{"formula": "strontium platinum zinc silicide Sr2Pt3ZnSi4", "sg": "P-4m2", "xc": "r²SCAN", "conventional cell volume [Å³]": 184.0, "number of atoms in the cell": 10, "volume per atom [Å³]": 18.40}
{"formula": "HfZrGe2As2", "sg": "P4mm", "xc": "r²SCAN", "conventional cell volume [Å³]": 112.2, "number of formula units Z": 1, "volume per atom [Å³]": 18.70}
{"formula": "vacancy-ordered double perovskite Cs2TeBr6", "sg": "Fm-3m", "xc": "SCAN", "conventional cell volume (36 atoms) [Å³]": 1331}
{"formula": "Fe-Pd-Pt compound Fe2PdPt", "sg": "I-4m2", "xc": "BEEF-vdW", "conventional cell volume [Å³]": 113.7, "number of formula units Z": 2}
{"formula": "SrCaSSe", "sg": "R3m", "xc": "SevenNet-l3i5 (machine-learned potential)", "conventional cell volume (hexagonal axes) [Å³]": 326.8, "number of formula units Z": 3, "volume per atom [Å³]": 27.23}
{"formula": "Cu (copper)", "sg": "Fm-3m", "xc": "revTPSS", "conventional cell volume (4 atoms) [Å³]": 45.39}
{"formula": "alpha-quartz silicon(IV) oxide", "xc": "PBE", "conventional cell volume (9 atoms) [Å³]": 120.9}
{"formula": "AlPO4 (aluminium orthophosphate)", "sg": "I-4", "xc": "r²SCAN+rVV10", "conventional cell volume (12 atoms) [Å³]": 177.6}
{"formula": "Fe-Mo compound Fe2Mo", "sg": "P63/mmc", "xc": "PBEsol", "remark": "doubtful", "conventional cell volume [Å³]": 140.7, "number of atoms in the cell": 12}
{"formula": "LaBi2O4Br", "sg": "P4/mmm", "xc": "PET-OMAD-S (machine-learned potential)", "conventional cell volume [Å³]": 145.6, "number of formula units Z": 1}
{"formula": "Mo-Co-Al compound MoCoAl2", "sg": "P4/mmm", "xc": "HISS", "remark": "not the ground state; doubtful", "conventional cell volume [Å³]": 52.53, "number of formula units Z": 1, "volume per atom [Å³]": 13.13}
{"formula": "Mn2ZrF8·6H2O", "sg": "C2/c", "xc": "r²SCAN+U+rVV10", "conventional cell volume (116 atoms) [Å³]": 1046, "volume per atom [Å³]": 9.020}